First-principles data

Crystal; Space group; Method; Result
monoclinic CuLiO2; C2/m, monoclinic; r²SCAN; "conventional cell volume 74.32 Å³; number of atoms in the cell 8; volume per atom 9.290 Å³"
half-Heusler IrSbZr; -; r2SCAN+rVV10; "volume of the conventional unit cell 251.4 Å³; number of formula units Z 4"
tetragonal Cd2F6Hg; I4/mmm, tetragonal; HSE; "volume of the unit cell 245.2 Å³; number of atoms in the cell 18; volume per atom 13.62 Å³"
tetragonal oxygen; P42/mnm, tetragonal; rev-vdW-DF2; "unit cell volume 70.95 Å³; number of atoms in the cell 4; volume per atom 17.74 Å³"
hexagonal Al3As2Sb; P63mc, hexagonal; GGA-PBEsol; conventional cell volume (12 atoms) 298.2 Å³
monoclinic GeSi3Ti3Zr; Pm, monoclinic; PET-OMat-S (machine-learned potential); "volume of the conventional unit cell 128.1 Å³; number of atoms in the cell 8"
rhombohedral Co15La2Li2; R-3m, rhombohedral; GGA-PBE; "unit cell volume (hexagonal axes, Z = 3) 759.8 Å³; volume per atom 13.33 Å³"
orthorhombic F5GaKRb; Pmmm, orthorhombic; r²SCAN; conventional cell volume (Z = 1) 142.1 Å³
orthorhombic CaFe4Sn6; Fmm2, orthorhombic; r²SCAN; "unit cell volume 898.5 Å³; number of formula units Z 4"
monoclinic CrNiO5Si; C2/c, monoclinic; PBE+U; "unit cell volume 353.9 Å³; number of formula units Z 4; volume per atom 11.06 Å³"
orthorhombic In2PdSn; Cmmm, orthorhombic; PET-OMat-S (machine-learned potential); unit cell volume (Z = 2) 205.4 Å³
cubic vanadium; Im-3m, cubic; GGA-PBE; "conventional cell volume 26.92 Å³; number of atoms in the cell 2"